Computed values

1. AcAl3 (P63/mmc): r2SCAN mean formation energy of a set of vacancies 1.98 eV
2. Nb3MoMnBeSi2 (No. 12): r2SCAN mean formation energy of a set of vacancies 2.64 eV
3. Fe3GaGe2 (P6/mmm): r2SCAN mean formation energy of a set of vacancies 1.83 eV
4. ZrTiSi2 (No. 31): PBEsol mean formation energy of a set of vacancies 2.50 eV
5. LaCu11Al (No. 12): r2SCAN mean formation energy of a set of vacancies 1.11 eV
6. Mn2Al (I4/mmm): r2SCAN mean formation energy of a set of vacancies 1.77 eV